Calculated properties

According to RPA+ on r2SCAN's orbitals, H_i migration in bulk 2H-tungsten(IV) sulfide (q = +1) (remark: this method missed its lab check) has a migration barrier in the (0 0 1) plane of 0.36 eV. According to RPA+ on r2SCAN's orbitals, Zr migration by the interstitial mechanism in GaAs (zinc-blende, charge +2, unpaired electrons: 2) (remark: The search reached its limit of time before it had tried every likely hop, so a lower path is likelier than usual; If the spin changes on the way, to 0 unpaired electrons, the barrier in r2SCAN could be as low as 1.20 eV; If the spin changes on the way, to 0 unpaired electrons, the barrier in HSE06 could be as low as 1.32 eV) has a migration energy barrier for 3D percolation of 1.90 eV. According to RPA+ on HSE06's orbitals, vacancy-mediated aluminum diffusion on the zinc sublattice in zinc-blende ZnTe (q = -1) (remark: this method missed its lab check) has a migration energy barrier for 3D percolation of 1.51 eV. At the HSE06 level, Ga_i migration in zinc-blende ZnSe (space group F-43m, #216) (q = +1) shows a migration energy (E_m) for three-dimensional transport of 0.78 eV. At the r2SCAN level, Co_i migration in monoclinic hafnium(IV) oxide (space group P2_1/c, #14) (q = +2, unpaired electrons: 1) (remark: If the spin changes on the way, to 3 unpaired electrons, the barrier in r2SCAN could be as low as 3.10 eV; If the spin changes on the way, to 3 unpaired electrons, the barrier in HSE06 could be as low as 2.89 eV) shows an E_m along [1 0 1] of 3.37 eV and an upper limit on E_mig for 3D diffusion of 3.59 eV. At the RPA+ on HSE06's orbitals level, Al_i migration in anatase titanium(IV) oxide (q = +3) (remark: this method missed its lab check) shows a migration energy barrier for 3D percolation of 1.10 eV. At the r2SCAN level, vacancy-mediated lithium diffusion on the beryllium sublattice in wurtzite beryllium monoxide (space group P6_3mc, #186) (q = -3) (remark: The guest and the vacancy have formal charges of one sign, so they may repel, and be kept together only by the definition) shows a migration barrier in the (0 0 1) plane of 1.69 eV, a max. E_TS over solute jumps of 0.90 eV and an upper limit on E_mig for 3D diffusion of 1.92 eV. According to r2SCAN, Fe migration by the interstitial mechanism in Ga2O3 (β-phase, charge +2, unpaired electrons: 4) (remark: this method missed its lab check) has an E_m along [0 1 0] of 0.28 eV. At the r2SCAN on a learned potential's paths level, vacancy-mediated yttrium self-diffusion in O7 Sb1 Y3 (space group Cmcm, #63) (ion charge: 3, path: the easiest) shows a migration barrier of 2.64 eV. At the HSE06 level, Fe_i migration in θ-aluminum(III) oxide (space group C2/m, #12) (q = +3, unpaired electrons: 5) shows an E_m along [0 1 0] of 0.55 eV. At the r2SCAN on a learned potential's paths level, vacancy-mediated tungsten self-diffusion in bcc wolfram (path: the easiest) shows a migration barrier of 1.93 eV. According to RPA+ on r2SCAN's orbitals, vacancy-mediated iodine self-diffusion in rock-salt sodium iodide (q = +1) has a migration energy for a nearest-neighbour jump of 4.57 Å of 0.77 eV.